{"formula": "La2Ir3PtGe4", "sg": "P-4m2", "xc": "r²SCAN", "unscreened Drude plasma energy [eV]": 3.81, "lowest of the three principal unscreened plasma energies [eV]": 1.71, "lowest volume plasmon energy E_p [eV]": 16.10, "quasi-static Q_LSPR (−ε_1/ε_2) at 633 nm": 0.19, "total solar absorptance of an opaque surface [%]": 44, "VLT (10 nm film) [%]": 36}
{"formula": "Ba3Sb2O7", "sg": "I4/mmm", "xc": "r²SCAN", "unscreened Drude plasma energy [eV]": 2.94, "lowest of the three principal unscreened plasma energies [eV]": 0.15, "lowest volume plasmon energy E_p [eV]": 1.71, "onset of interband transitions [eV]": 3.80, "width Δ(ħω) of the transparency band above the plasmon [eV]": 2.10, "total solar absorptance of an opaque surface [%]": 58}
{"formula": "Ca2MgSn", "sg": "P4/mmm", "xc": "r²SCAN", "unscreened Drude plasma energy [eV]": 3.84, "lowest of the three principal unscreened plasma energies [eV]": 2.84, "lowest volume plasmon energy E_p [eV]": 11.05, "onset of interband transitions [eV]": 0.43, "quasi-static Q_LSPR (−ε_1/ε_2) at 633 nm": 0.06, "total solar absorptance of an opaque surface [%]": 42}
{"formula": "CaLaNiPd", "sg": "Amm2", "xc": "r²SCAN", "unscreened Drude plasma energy [eV]": 3.76, "lowest of the three principal unscreened plasma energies [eV]": 3.34, "lowest volume plasmon energy E_p [eV]": 10.23, "total solar absorptance of an opaque surface [%]": 45, "VLT (10 nm film) [%]": 27, "energy width ΔE of the hyperbolic window [eV]": 0.00}
{"formula": "Sr₂CuAu₃As₄", "sg": "P4̄m2", "xc": "r²SCAN", "unscreened Drude plasma energy [eV]": 4.06, "lowest of the three principal unscreened plasma energies [eV]": 2.69, "lowest volume plasmon energy E_p [eV]": 13.18, "total solar absorptance of an opaque surface [%]": 51, "VLT (10 nm film) [%]": 34, "energy width ΔE of the hyperbolic window [eV]": 0.00}
{"formula": "Fe₂TiIn", "sg": "P4/mmm", "xc": "r²SCAN", "unscreened Drude plasma energy [eV]": 4.64, "lowest of the three principal unscreened plasma energies [eV]": 4.08, "lowest volume plasmon energy E_p [eV]": 14.62, "quasi-static Q_LSPR (−ε_1/ε_2) at 633 nm": 0.27, "total solar absorptance of an opaque surface [%]": 41, "VLT (10 nm film) [%]": 31}
{"formula": "Sc₂VAuN", "sg": "P4/mmm", "xc": "r²SCAN", "unscreened Drude plasma energy [eV]": 2.32, "lowest volume plasmon energy E_p [eV]": 13.26, "total solar absorptance of an opaque surface [%]": 48, "VLT (10 nm film) [%]": 30, "mean interband ε″ (800–2500 nm)": 27}
{"formula": "Sr₂In₅Sn₄", "sg": "C2/m", "xc": "r²SCAN", "unscreened Drude plasma energy [eV]": 3.93, "lowest of the three principal unscreened plasma energies [eV]": 3.13, "lowest volume plasmon energy E_p [eV]": 11.58, "quasi-static Q_LSPR (−ε_1/ε_2) at 633 nm": 0.36, "total solar absorptance of an opaque surface [%]": 31, "VLT (10 nm film) [%]": 17}
{"formula": "YZrB₄", "sg": "P6/mmm", "xc": "r²SCAN", "unscreened Drude plasma energy [eV]": 5.24, "lowest of the three principal unscreened plasma energies [eV]": 4.82, "lowest volume plasmon energy E_p [eV]": 19.50, "total solar absorptance of an opaque surface [%]": 51, "VLT (10 nm film) [%]": 30, "energy width ΔE of the hyperbolic window [eV]": 0.00}
{"formula": "Rh₅Sb", "sg": "Cmmm", "xc": "r²SCAN", "unscreened Drude plasma energy [eV]": 4.23, "lowest of the three principal unscreened plasma energies [eV]": 3.14, "lowest volume plasmon energy E_p [eV]": 23.72, "quasi-static Q_LSPR (−ε_1/ε_2) at 633 nm": 0.44, "total solar absorptance of an opaque surface [%]": 29, "VLT (10 nm film) [%]": 15}
{"formula": "Li₅In₄", "sg": "P3̄m1", "xc": "r²SCAN", "unscreened Drude plasma energy [eV]": 4.53, "lowest volume plasmon energy E_p [eV]": 11.45, "total solar absorptance of an opaque surface [%]": 44, "VLT (10 nm film) [%]": 15, "energy width ΔE of the hyperbolic window [eV]": 0.00, "mean interband ε″ (800–2500 nm)": 14}
{"formula": "LaPdAlGe₂", "sg": "I4̄m2", "xc": "r²SCAN", "unscreened Drude plasma energy [eV]": 3.72, "lowest of the three principal unscreened plasma energies [eV]": 2.99, "lowest volume plasmon energy E_p [eV]": 14.72, "total solar absorptance of an opaque surface [%]": 45, "VLT (10 nm film) [%]": 23, "energy width ΔE of the hyperbolic window [eV]": 0.00}
{"formula": "ScHfGa₂", "sg": "P4/mmm", "xc": "r²SCAN", "unscreened Drude plasma energy [eV]": 5.22, "lowest of the three principal unscreened plasma energies [eV]": 4.47, "lowest volume plasmon energy E_p [eV]": 15.79, "total solar absorptance of an opaque surface [%]": 45, "VLT (10 nm film) [%]": 24, "energy width ΔE of the hyperbolic window [eV]": 0.00}
{"formula": "TiNb₄B₆", "sg": "Cmmm", "xc": "r²SCAN", "unscreened Drude plasma energy [eV]": 4.16, "lowest of the three principal unscreened plasma energies [eV]": 3.99, "lowest volume plasmon energy E_p [eV]": 23.07, "total solar absorptance of an opaque surface [%]": 43, "VLT (10 nm film) [%]": 25, "energy width ΔE of the hyperbolic window [eV]": 0.00}
{"formula": "Hf₂InN", "sg": "R3̄m", "xc": "r²SCAN", "unscreened Drude plasma energy [eV]": 4.30, "lowest of the three principal unscreened plasma energies [eV]": 4.11, "lowest volume plasmon energy E_p [eV]": 15.10, "total solar absorptance of an opaque surface [%]": 44, "VLT (10 nm film) [%]": 20, "energy width ΔE of the hyperbolic window [eV]": 0.00}
{"formula": "ZnInGa₆", "sg": "Pmm2", "xc": "r²SCAN", "unscreened Drude plasma energy [eV]": 8.33, "lowest of the three principal unscreened plasma energies [eV]": 5.18, "lowest volume plasmon energy E_p [eV]": 12.75, "quasi-static Q_LSPR (−ε_1/ε_2) at 633 nm": 1.4, "total solar absorptance of an opaque surface [%]": 28}